Simulation summary

We ran GFN1-xTB (tight binding) on GeSi<sub>2</sub> [P3m1, no. 156] and found that its conventional cell volume (12 atoms) is 272.8 Å³ and its volume per atom is 22.73 Å³.
When CuBi<sub>2</sub>MnO<sub>6</sub> [C2/m, no. 12] is calculated with BEEF-vdW (remark: not the ground state), the unit cell volume (20 atoms) is 255.2 Å³.
When RbLiZnF<sub>6</sub> [P312, no. 149] is calculated with hybrid DFT (HSE06), the cell volume (9 atoms) is 143.3 Å³.
When HfSnS4 [P3m1] is calculated with PBE+D3(BJ), the cell volume V (6 atoms) is 133.6 Å³.
When Pt<sub>2</sub>Ag<sub>2</sub>AlAs [P4mm, no. 99] is calculated with PET-OMAD-S (machine-learned potential), the cell volume V (Z = 1) is 100.9 Å³ and the volume per atom is 16.81 Å³.
When Li2In2SiSe6 [Cc] is calculated with revPBE+D3, the volume of the conventional unit cell is 1045 Å³ and the number of atoms in the cell is 44.
When Gd2Co7 [R-3m] is calculated with DFT (r2SCAN), the cell volume V (hexagonal axes, Z = 6) is 784.6 Å³.
When Co<sub>2</sub>Ni<sub>2</sub>Pt<sub>7</sub> [P-1, no. 2] is calculated with DFT (r2SCAN), the conventional cell volume is 153.2 Å³, the number of atoms in the cell is 11 and the volume per atom is 13.93 Å³.
We ran SCAN+rVV10 on As<sub>2</sub>Te<sub>5</sub> [Fdd2, no. 43] and found that its unit cell volume (56 atoms) is 2156 Å³.
When CuFeVO<sub>5</sub> [Pnnm, no. 58] is calculated with DFT (r2SCAN), the cell volume V (32 atoms) is 431.0 Å³.
We ran r2SCAN+rVV10 on Cs<sub>2</sub>Ce<sub>2</sub>Se<sub>3</sub>S [P3m1, no. 156] and found that its volume of the conventional unit cell (8 atoms) is 271.6 Å³.
We ran DFT (PBEsol) on Fr2SbIBr4 [I4mm] and found that its unit cell volume is 684.2 Å³ and its number of formula units Z is 2.
We ran vdW-DF3-opt1 on HfZr2S3Te3 [Cm] and found that its unit cell volume is 469.1 Å³ and its number of formula units Z is 2.
We ran SevenNet-l3i5 (machine-learned potential) on GaAl<sub>3</sub>AsSb<sub>3</sub> [R3m, no. 160] and found that its cell volume (hexagonal axes) is 682.0 Å³, its number of formula units Z is 3 and its volume per atom is 28.42 Å³.
We ran vdW-DF-cx on Nb<sub>2</sub>S<sub>5</sub> [I4/mmm, no. 139] and found that its cell volume is 473.1 Å³ and its number of formula units Z is 2.
When K2CdH2Br2 [P4/mmm] is calculated with r2SCAN+D3(BJ), the unit cell volume (7 atoms) is 175.4 Å³.